crystal; symmetry; system; functional; remark; result; experiment
TiAlO3; R-3, rhombohedral; +1% equibiaxial strain in (0001); DFT-r2SCAN; -; lowest zone-centre optic mode frequency (negative when imaginary) -608.2 cm-1; -
GeHf2Te3; P-3m1; -; DFT-r2SCAN; -; lowest zone-centre optic mode frequency (negative when imaginary) -37.37 cm-1; -
SbAl4PAs4; Imm2, orthorhombic; -; MACE-MPA-0 (machine-learned potential); -; lowest zone-centre optic mode frequency (negative when imaginary) 18.64 cm-1; -
antiperovskite Ba3SnO; Pm-3m, cubic; -; DFT-HSE06; -; lowest zone-centre optic mode frequency (negative when imaginary) 48.06 cm-1; -
NaIn3As2Se2; P-4m2; -; PET-MAD-S 1.6 (machine-learned potential); -; lowest zone-centre optic mode frequency (negative when imaginary) 35.79 cm-1; -
Ti3S4Te2; P3m1, trigonal; constrained to the Zr3S4Te2 lattice; rVV10; doubtful; lowest zone-centre optic mode frequency (negative when imaginary) -109.8 cm-1; -
Rb2Na2HgAs2; R-3m, rhombohedral; -; DFT (LDA); -; lowest zone-centre optic mode frequency (negative when imaginary) 29.24 cm-1; -
BaAgSn; P-6m2, hexagonal; -; DFT-r2SCAN; -; lowest zone-centre optic mode frequency (negative when imaginary) 86.00 cm-1; -
Zr2N2O; I4/mmm, tetragonal; -; SevenNet-l3i5 (machine-learned potential); -; lowest zone-centre optic mode frequency (negative when imaginary) 157.8 cm-1; -
Zn4SSe3; P3m1, trigonal; -0.5% equibiaxial strain in (0001); DFT-r2SCAN; -; "lowest zone-centre optic mode frequency (negative when imaginary) 44.69 cm-1; average high-frequency dielectric constant 6.067; n_avg (long-wavelength limit, mean over directions) 2.463"; -
WSTe; R3m, rhombohedral; under 1 GPa pressure; rev-vdW-DF2; -; "lowest zone-centre optic mode frequency (negative when imaginary) 151.7 cm-1; directionally averaged lattice thermal conductivity κL at room temperature 28.60 W m⁻¹ K⁻¹; phonon thermal conductivity perpendicular to the c-axis at room temperature 40.55 W m⁻¹ K⁻¹; c-axis lattice thermal conductivity at room temperature 4.687 W m⁻¹ K⁻¹; average lattice thermal conductivity of the isotopically pure crystal at room temperature 30.36 W m⁻¹ K⁻¹"; -
Mg4AuCu; I422, tetragonal; -; DFT-PBEsol; -; "lowest zone-centre optic mode frequency (negative when imaginary) 107.9 cm-1; basal-plane resistivity due to electron-phonon scattering at room temperature 5.212 uOhm cm; phonon resistivity ρph parallel to c at room temperature 6.321 uOhm cm; electron-phonon coupling strength λ 0.252; electron MFP at room temperature 20.34 nm"; -
CaZn2O3; P63mc; -; DFT-r2SCAN; -; "lowest zone-centre optic mode frequency (negative when imaginary) 22.74 cm-1; directionally averaged lattice thermal conductivity κL at room temperature 11.11 W m⁻¹ K⁻¹; phonon thermal conductivity perpendicular to the c-axis at room temperature 12.91 W m⁻¹ K⁻¹; c-axis lattice thermal conductivity at room temperature 7.513 W m⁻¹ K⁻¹; average lattice thermal conductivity of the isotopically pure crystal at room temperature 11.49 W m⁻¹ K⁻¹"; -
GeBiTe3; P-31m, trigonal; -; rVV10; -; lowest zone-centre optic mode frequency (negative when imaginary) 18.24 cm-1; -
AlB2N3; Cm; -; rev-vdW-DF2; -; "lowest zone-centre optic mode frequency (negative when imaginary) 153.1 cm-1; directionally averaged lattice thermal conductivity κL at room temperature 165.8 W m⁻¹ K⁻¹; average lattice thermal conductivity of the isotopically pure crystal at room temperature 173.0 W m⁻¹ K⁻¹"; -
CdZn3S4; Amm2, orthorhombic; -; DFT-PBEsol; -; "lowest zone-centre optic mode frequency (negative when imaginary) 49.47 cm-1; average high-frequency dielectric constant 6.199; n_avg (long-wavelength limit, mean over directions) 2.490"; -
CuAuSn; F-43m; -; DFT-r2SCAN; -; lowest zone-centre optic mode frequency (negative when imaginary) 108.9 cm-1; -
zinc indium selenide; P-42m, tetragonal; -; DFT-HSE06; -; lowest zone-centre optic mode frequency (negative when imaginary) 57.66 cm-1; -
Ni5GaAs; P4/mmm, tetragonal; -; PET-OMat-S (machine-learned potential); -; lowest zone-centre optic mode frequency (negative when imaginary) 136.0 cm-1; -
Zr2SSeTe2; P3m1, trigonal; uniaxial [11-20] strain of +0.5%; r2SCAN+D3(BJ); -; lowest zone-centre optic mode frequency (negative when imaginary) 23.70 cm-1; -
SrBaO4; C2/m, monoclinic; -; MACE-MPA-0 (machine-learned potential); -; lowest zone-centre optic mode frequency (negative when imaginary) 86.57 cm-1; -
SrMg2Se3; Immm, orthorhombic; -; DFT-r2SCAN; -; "lowest zone-centre optic mode frequency (negative when imaginary) -59.52 cm-1; average high-frequency dielectric constant 5.532; n_avg (long-wavelength limit, mean over directions) 2.352"; -
Zr2Co2Cu; Immm, orthorhombic; -; DFT-PBEsol; -; lowest zone-centre optic mode frequency (negative when imaginary) 130.6 cm-1; -
IrGe; P213, cubic; -; DFT-HSE06; -; lowest zone-centre optic mode frequency (negative when imaginary) 98.08 cm-1; -
SrYGa; I4/mmm; -; DFT-PBEsol; -; lowest zone-centre optic mode frequency (negative when imaginary) 64.73 cm-1; -
CrAl; Cmcm; -; PET-OMat-S (machine-learned potential); -; lowest zone-centre optic mode frequency (negative when imaginary) -92.60 cm-1; -
hafnium trisulphide; P21/m, monoclinic; uniaxial [100] strain of +2%; PET-OMat-S+D3(BJ) (machine-learned potential); -; lowest zone-centre optic mode frequency (negative when imaginary) 62.16 cm-1; -
Ag3Cu3Al; R3m, rhombohedral; -; EAM (force field); -; lowest zone-centre optic mode frequency (negative when imaginary) 36.68 cm-1; -
Os3As2; P-3m1, trigonal; [0001]–[11-20] shear strain: +1.5%; PET-OMat-S (machine-learned potential); -; lowest zone-centre optic mode frequency (negative when imaginary) 74.90 cm-1; -
rock-salt calcia; -; +1.6% biaxial strain parallel to (111), zero out-of-plane strain; DFT (LDA); -; "lowest zone-centre optic mode frequency (negative when imaginary) 267.0 cm-1; average high-frequency dielectric constant 3.857; n_avg (long-wavelength limit, mean over directions) 1.964; optical birefringence (extraordinary minus ordinary) -0.007"; "unstrained CaO (Fm-3m): refractive index = 1.838 (free lime in clinker); unstrained CaO (rocksalt, Fm-3m): electronic permittivity = 3.33"
CoTiCl6; R-3, rhombohedral; -; SevenNet-l3i5 (machine-learned potential); -; lowest zone-centre optic mode frequency (negative when imaginary) 76.52 cm-1; -
Ca3PBr3; Pm-3m; -; DFT-PBEsol; -; "lowest zone-centre optic mode frequency (negative when imaginary) 37.72 cm-1; average high-frequency dielectric constant 5.191; n_avg (long-wavelength limit, mean over directions) 2.278; optical birefringence (extraordinary minus ordinary) 0.000"; -